formula, symmetry, method, "electrons per atom (filled shells, H 1s)", "band centre from the valence band top (filled shells, H 1s) [eV]", "electrons per atom (filled shells, C 2p)", "band centre from the valence band top (filled shells, C 2p) [eV]", "electrons per atom (filled shells, O 2p)", "band centre from the valence band top (filled shells, O 2p) [eV]"
C10H8CaF4O6, C2/c, r2SCAN+rVV10, 0.7, -5.71, 2.4, -5.32, 4.8, -3.06